DFT results

At the r2SCAN level, Cu$_2$HgSiSe$_4$ (Pmn2$_1$) shows a cell volume V of 360.5 Å³ and a number of atoms in the cell of 16.
According to r2SCAN, SrThRh$_2$ (Pmmn) has a volume of the unit cell (8 atoms) of 198.4 Å³ and a volume per atom of 24.80 Å³.
According to LDA, GaAl$_2$BAs$_4$ (Amm2) has a cell volume (Z = 2) of 318.6 Å³.
At the r2SCAN level, PdAuNiSn (P3m1) shows a volume of the unit cell of 72.36 Å³ and a number of atoms in the cell of 4.
At the LDA level, ScIr$_2$Co (P4/mmm) shows a unit cell volume (4 atoms) of 54.31 Å³.
According to r2SCAN, double perovskite Sr$_2$InReO$_6$ has a cell volume V of 264.2 Å³, a number of atoms in the cell of 20 and a volume per atom of 13.21 Å³.
At the MACE-MPA-0 (machine-learned potential) level, In3AlN4 (Pm) shows a unit-cell volume of 116.7 Å³, a number of formula units Z of 1 and a volume per atom of 14.58 Å³.
According to PET-OMat-S (machine-learned potential), MgAg$_2$GeSe$_4$ (I$\bar{4}$2m) has a conventional cell volume (Z = 2) of 426.6 Å³ and a volume per atom of 26.66 Å³.
According to r2SCAN, PbMg$_2$O$_4$ (Imma) has a cell volume V (Z = 4) of 344.7 Å³ and a volume per atom of 12.31 Å³.
According to r2SCAN+D4, MoTeO6 (R-3) has a volume of the unit cell (hexagonal axes) of 284.9 Å³ and a number of atoms in the cell of 24.
According to r2SCAN, LuIrBe (P4/nmm) has a unit cell volume (Z = 2) of 97.44 Å³ and a volume per atom of 16.24 Å³.
According to r2SCAN, LiHfPdIn (F$\bar{4}$3m) has a conventional cell volume of 270.9 Å³ and a number of formula units Z of 4.
At the r2SCAN level, NiAl3SiN5 (P21) shows a unit-cell volume of 410.8 Å³ and a number of formula units Z of 4.
At the r2SCAN+rVV10 level, SiO$_2$ (P2/m) shows a unit cell volume of 706.1 Å³, a number of formula units Z of 16 and a volume per atom of 14.71 Å³.
According to r2SCAN, Y$_3$Cu$_3$O$_7$ (Cm) has a cell volume (26 atoms) of 371.8 Å³ and a volume per atom of 14.30 Å³.
At the PBEsol level, FeSb$_2$ (Pnnm) shows a cell volume (6 atoms) of 115.5 Å³ and a volume per atom of 19.25 Å³.